Simulation summary

Mo1 S2 Se6 W3 (space group P3m1) by hybrid DFT (HSE06) -> ion-clamped dielectric constant 11.4, refr. index 3.38, refractive index anisotropy (Δn) 1.326, reflectivity below the band gap 0.295, electronic part of the polarisability (αel) 44.4 Å³ per formula unit
CLYC (Cs₂LiYCl₆) by r2SCAN+rVV10 -> rms atomic displacement of cesium per Cartesian direction at 0 K 0.050 Å, rms atomic displacement of lithium per Cartesian direction at 0 K 0.108 Å, rms atomic displacement of yttrium per Cartesian direction at 0 K 0.042 Å, rms atomic displacement of chlorine per Cartesian direction at 0 K 0.065 Å
Cd1 Ce2 Pd2(201) (space group P4/mbm), outermost layer half a layer of Cd, subsurface Ce by DFT (r2SCAN) -> sphere-integrated magnetic moment of the topmost cerium atoms 1.09 Bohr magnetons
C6H6ONBr (space group P21) by r2SCAN+rVV10 -> formation energy relative to the convex hull 318 meV per atom, cohesive energy Ec 4.76 eV per atom, density ρ 2.02 g/cm^3
F6 Fr2 Hg1 Na1 (space group Fm3̄m) by DFT (r2SCAN) -> formation energy -2.32 eV per atom
In4 O8 Sn1 (space group C2/m), -2.4% [001] uniaxial strain by DFT (r2SCAN) -> lowest optical phonon frequency at Γ (imaginary shown as negative) 62.36 cm⁻¹, mean high-frequency relative permittivity 4.017, polarization-averaged long-wavelength refractive index 2.004
marcasite NaO₂ by DFT (r2SCAN) -> u_rms(Na) along a at 298 K 0.145 Å, root mean square displacement (RMSD) of Na along the crystallographic b axis at 298 K 0.150 Å, r.m.s. amplitude of thermal vibration of Na along the c-axis at T = 298 K 0.147 Å, u_rms(O) along a at 298 K 0.134 Å, root mean square displacement (RMSD) of O along the crystallographic b axis at 298 K 0.152 Å, r.m.s. amplitude of thermal vibration of O along the c-axis at T = 298 K 0.173 Å
As3 Eu1 Ni5(010) (space group Cmcm), outermost layer 2 Ni, subsurface Eu by DFT (r2SCAN) -> Ni surface-atom displacement along the outward normal, referenced to the slab center -0.17 Å
HgCd5O6 (space group C2/m), (10-1) surface, ending in HgCd5O6 over HgCd5O6 by DFT (r2SCAN) -> work function φ 4.80 eV
Hg1 Mg1 Te2 (space group P4̄m2), negative charge carriers (e⁻) by HSE06 + spin-orbit coupling -> peak τ-scaled power factor σS²/τ at 300 K 2.4 ×10¹⁰ W/(m K² s), peak τ-scaled power factor σS²/τ at 600 K 8.6 ×10¹⁰ W/(m K² s), peak τ-scaled power factor σS²/τ at 900 K 18 ×10¹⁰ W/(m K² s)
Ta1 W2 (space group Fd3̄m) by DFT (r2SCAN) -> mean density of states in a window of roughly ±0.2 eV centred on EF 0.774 states/eV per atom, isotropically averaged Drude plasma energy 4.297 eV, ⟨ρλ⟩ (orientational average) 11.55 10⁻¹⁶ Ω m²
Hf1 Mo1 P1 (space group P4/nmm) by Eliashberg theory (on r2SCAN's linear response, with PBEsol's spin-orbit correction) -> λ × mean-squared phonon energy from r2SCAN (SOC correction included, if any) 150 meV², Allen-Dynes logarithmic average frequency ωln (r2SCAN, any SOC correction included) 15.6 meV
Mg1 Pb1 Zn1 (space group P6₃/mmc) by DFT (r2SCAN) -> density ρ 7.441 g/cm^3, mean nearest-neighbor separation 2.946 Å, lattice parameter a 4.957 Å, lattice parameter c 6.226 Å, average nearest-neighbor distance at the 3-coordinate Pb site 2.862 Å
C₁₀H₁₈O₄Pb (space group P1̄) by r2SCAN+rVV10 -> first-order pressure coefficient of the electronic gap 64.3 meV/GPa, theoretical band gap volume deformation potential -0.87 eV, theoretical direct-gap volume deformation potential aV 0.36 eV, B 13.5 GPa
YH₂(111) [Fm3̄m]/Bi₂Se₃(0001) [R3̄m] interface by r2SCAN+rVV10 (remark: this method failed a lab check: work of separation) -> ideal work of separation (W_sep) 1.06 J/m2
TbCl2F (space group C2/c), electrons by hybrid DFT (HSE06) -> S (300 K, doping 1e+18 cm⁻³) -627 μV/K, S (300 K, doping 1e+19 cm⁻³) -431 μV/K, S (300 K, doping 1e+20 cm⁻³) -247 μV/K, S (300 K, doping 1e+21 cm⁻³) -100 μV/K
InAlAs₂(110) contacted by Ag₃Sn by DFT (r2SCAN) -> areal energy density of the interface 0.65 J/m2
Cu₂WS₄/HfSSe heterobilayer by r2SCAN+rVV10 with HSE06 band edges -> CBO (Cu₂WS₄ relative to HfSSe) 0.920 eV
WPt6Zn (space group P4/mmm) by hybrid DFT (HSE06) -> mean density of states in a window of roughly ±0.2 eV centred on EF 0.276 states/eV per atom
Li4FeNbTe2O12 (space group P1) by r2SCAN+U -> formation energy -1.97 eV per atom
Fe3C (space group P6322) by DFT (r2SCAN) -> imaginary part of the dielectric constant due to interband transitions at 3 eV 14, imaginary part of the dielectric constant due to interband transitions at 5 eV 8.9
La1 Se1 Te1 Y1 (space group R3m) by r2SCAN+rVV10 -> formation energy -1.91 eV per atom
Bi1 Sb2 Sc1 Se6 (space group Cm), nanosheet, 1L by MACE-MPA-0+D3(BJ) (machine-learned potential) -> formation energy -0.61 eV per atom
BiCdInBr6 (space group P-31c) by r2SCAN+rVV10 -> formation energy -0.85 eV per atom
Ir2 La5 Zn5(100) (space group C2/m), 5.7 Å slab by hybrid DFT (HSE06) -> mean density of states in a window of roughly ±0.2 eV centred on EF 0.513 states/eV per atom
Hf1 Sn1 Ti2 (space group P4/mmm) by DFT (r2SCAN) -> Weiss temperature θW -127 K, spin-wave bandwidth 186 meV, largest spin-wave velocity 54 km/s
Hg2 Se3 Zn1 (space group Cc) by r2SCAN+rVV10 (remark: without LO-TO splitting) -> highest Γ-point phonon frequency 213 cm⁻¹
Mg4 O5 Zn1 (space group C2/m), N(O) center, Wyckoff position 4i (0.4, 0, 0.1) by r2SCAN with HSE06 band edges -> unpaired-electron count n_unp at a net charge of +1 2, unpaired-electron count n_unp at a net charge of 0 1, unpaired-electron count n_unp at a net charge of -1 0.00
AuBe5-type HfNi₅ by DFT (r2SCAN) -> net magnetic moment μ 0.24 Bohr magnetons per atom
Cr1 F6 Fr2 Rb1 (space group Fm3̄m) by r2SCAN+U -> zz component of the Fr electric-field-gradient tensor in its principal axis system 0.00 ×10²¹ V/m², zz component of the Rb electric-field-gradient tensor in its principal axis system 0.00 ×10²¹ V/m², zz component of the Cr electric-field-gradient tensor in its principal axis system 0.00 ×10²¹ V/m², zz component of the F electric-field-gradient tensor in its principal axis system 7.25 ×10²¹ V/m², EFG asymmetry (F) 0.00
BiScO₃(010) [Cc]/BaTiO₃(110) [P4mm] interface by r2SCAN+rVV10 -> ideal work of separation (W_sep) 2.04 J/m2, smallest cross-interface atomic separation 1.92 Å
fluorite CeO₂, Coᵢ center by r2SCAN with HSE06 band edges (remark: further charges may be stable) -> emission FWHM at 300 K for electron capture in charge state +3 0.58 eV